Computed values

At the DFT (LDA) level, a bismuth dopant on a tin site (Bi_Sn) in SnGeSi₄ (space group I-4m2, #119) (1 in every 5 substituted) (remark: doubtful: it includes the strain energy of another functional's geometry) shows a substitution energy of 1.01 eV.
At the DFT (r2SCAN) level, Lu2O2S (space group P-3m1) shows a highest mode slope of 3.1 cm-1/GPa, a highest mode Gruneisen parameter of 0.85, a least Gruneisen parameter of modes from 50 cm-1 of 0.8 and a bulk modulus of 137 GPa.
According to DFT (r2SCAN), Cu₃F₈ (space group P2₁/c, #14) has a mean Bader basin volume (Cu) of 7.9 Å³ and a mean Bader basin volume (F) of 13.1 Å³.
According to r2SCAN+rVV10, HgSbAs (space group P3m1, #156) has a shear modulus of 16 GPa and a Young's modulus of 41 GPa.